Compound, Symmetry, Method, Result
hexagonal Zr4CdAlC2, "P-6m2, hexagonal", MACE-MPA-0 (machine-learned potential), unit cell volume 143.3 Å³; number of atoms in the cell 8
LaNiAl2, Cmcm, HISS, unit cell volume (Z = 4) 315.2 Å³
Nb2MoZn6, Cmc21, DFT (r2SCAN), unit cell volume (Z = 8) 1033 Å³
MgTl2SnS4, I-42m, rev-vdW-DF2, unit cell volume (16 atoms) 401.8 Å³
orthorhombic Ca2MnTc3O9, "Pnma, orthorhombic", r2SCAN+U, unit cell volume 678.6 Å³; number of formula units Z 4; volume per atom 11.31 Å³
trigonal MgSnAs2, "P3m1, trigonal", DFT (PBEsol), unit cell volume (Z = 1) 110.3 Å³; volume per atom 27.58 Å³
monoclinic CaAsH, "P21/m, monoclinic", PBEsol0+SOC, unit cell volume 111.0 Å³; number of atoms in the cell 6
cubic MgPtIn, "F-43m, cubic", SevenNet-l3i5 (machine-learned potential), unit cell volume (12 atoms) 260.2 Å³
trigonal TlSc2PS2, "P-3m1, trigonal", rev-vdW-DF2, unit cell volume (Z = 1) 128.5 Å³; volume per atom 21.42 Å³
rhombohedral Bi4SSe3Te2, "R3m, rhombohedral", r2SCAN+D3(BJ), unit cell volume (hexagonal axes) 909.3 Å³; number of formula units Z 3
trigonal Al2BP3, "P3m1, trigonal", WC, unit cell volume 105.0 Å³; number of formula units Z 1
orthorhombic Ag2SnSeTe2, "Cmc21, orthorhombic", DFT (r2SCAN), unit cell volume 759.1 Å³; number of atoms in the cell 24; volume per atom 31.63 Å³